{"formula": "Ra2ZrSnO6", "sg": "No. 225", "xc": "HSE06", "cell volume per atom [Å^3/atom]": 14.8}
{"formula": "YB12 contact on AlN(000-1)", "xc": "r²SCAN", "interfacial energy [J/m2]": 1.95}